{"compound": "In3AgTi12", "space_group": "P4/mmm", "method": "DFT-r2SCAN", "energy above the hull (EAH) [meV per atom]": 32, "cohesive energy Ec [eV per atom]": 4.27, "DOS at the Fermi level [per eV per atom]": 0.59, "bare Sommerfeld coefficient [mJ/(mol K²)]": 22.1, "density [g/cc]": 5.81}
{"compound": "Ni2YLa3", "space_group": "C2/m", "method": "DFT-r2SCAN", "energy above the hull (EAH) [meV per atom]": 25, "cohesive energy Ec [eV per atom]": 4.41, "DOS at the Fermi level [per eV per atom]": 0.89, "bare Sommerfeld coefficient [mJ/(mol K²)]": 12.54, "density [g/cc]": 6.19}